DFT results

PBEsol run on cubic GeSiO₄ (space group F4̄3m, no. 216) finished: unit cell volume (24 atoms) = 453.9 Å³, volume per atom = 18.91 Å³
PBEsol run on tetragonal YZrPb (space group P4/nmm, no. 129) finished: volume of the conventional unit cell (Z = 2) = 155.6 Å³, volume per atom = 25.93 Å³
mBEEF run on trigonal In₄NSb₃ (space group P3m1, no. 156) finished: cell volume V (Z = 1) = 240.1 Å³, volume per atom = 30.01 Å³
r2SCAN run on hexagonal LiInSn (space group P6₃mc, no. 186) finished: unit cell volume (Z = 2) = 148.8 Å³